SrZn₂AsN (No. 63) | DFT-r2SCAN | gap slope with pressure: -12.6 meV/GPa | calculated gap slope with log volume: 0.97 eV | calculated least direct gap slope with log volume: -3.73 eV | hydrostatic bulk modulus: 77.2 GPa
Tl₂BaNbBr₈ (No. 10) | r²SCAN+rVV10 | sizes of spin moments (with spin-orbit coupling, Nb): 0.70 μB
BaAuGa(100) surface (No. 198) | DFT-r2SCAN | work function: 2.75 eV
MgCd₂SeTe₂ (No. 71) | DFT-PBEsol | density of states within about 0.2 eV of the Fermi level: 0.288 states/eV per atom
tetragonal YNbO₄ (No. 88), W-on-Nb substitution (W_Nb) | DFT-HSE06 | transition level above valence band (+1/0): 3.93 eV | transition level below conduction band (+1/0): 1.53 eV
Fe₂ScSbS₅ (No. 12) | r²SCAN+rVV10 | largest atomic moment: 3.40 μB | magnetisation: 0.00 T | lead of parallel spins over the best other order: -61 meV per magnetic atom
Ba₂IrH₅ (No. 107) | DFT-r2SCAN | gap slope with pressure: 2.2 meV/GPa | calculated gap slope with log volume: -0.09 eV | calculated least direct gap slope with log volume: -0.09 eV | hydrostatic bulk modulus: 38.6 GPa
Sc₆RuCu (No. 139) | DFT-r2SCAN | quadrupole coupling size (Cu): 2.42 MHz | highest NQR line (Cu): 1.21 MHz